Simulation summary

- Br2Se2Zr [C2/m, #12]: r²SCAN with spin–orbit coupling SOC-corrected r2SCAN band gap 1.34 eV
- C20H26N4O6 [P-1, #2]: r²SCAN with spin–orbit coupling SOC-corrected r2SCAN band gap 3.51 eV
- In5GaF8 [I-4]: r²SCAN with spin–orbit coupling SOC-corrected r2SCAN band gap 2.61 eV
- MoSeTe3W [P3m1, #156]: r²SCAN with spin–orbit coupling SOC-corrected r2SCAN band gap 0.15 eV
- Pb2S8Zr3 [C2/m, #12]: r²SCAN with spin–orbit coupling SOC-corrected r2SCAN band gap 1.21 eV
- As4Be2GeSn [I-4, #82]: r²SCAN with spin–orbit coupling SOC-corrected r2SCAN band gap 0.83 eV
- AuLa2Te5Y [Cmc2_1, #36]: r²SCAN with spin–orbit coupling SOC-corrected r2SCAN band gap 0.16 eV
- In2Se3Sn [P2_1/m, #11]: r²SCAN with spin–orbit coupling SOC-corrected r2SCAN band gap 0.55 eV
- Cs2GeSe3 [C2/m, #12]: r²SCAN with spin–orbit coupling SOC-corrected r2SCAN band gap 2.05 eV
- BiCa2H [P4/nmm, #129]: r²SCAN with spin–orbit coupling SOC-corrected r2SCAN band gap 0.31 eV
- C3H6N14O2 [P-1]: r²SCAN with spin–orbit coupling SOC-corrected r2SCAN band gap 3.62 eV
- CaCuS2SeY [Cmcm, #63]: r²SCAN with spin–orbit coupling SOC-corrected r2SCAN band gap 1.43 eV
- Cl8HgRb3Tl3 [R-3m, #166]: r²SCAN with spin–orbit coupling SOC-corrected r2SCAN band gap 3.10 eV
- Tl2PO3 [Pbca]: r²SCAN with spin–orbit coupling SOC-corrected r2SCAN band gap 2.78 eV
- PoRb2 [Fm-3m, #225]: r²SCAN with spin–orbit coupling SOC-corrected r2SCAN band gap 1.34 eV
- C10H9Cl2N3Zn [P-1]: r²SCAN with spin–orbit coupling SOC-corrected r2SCAN band gap 3.18 eV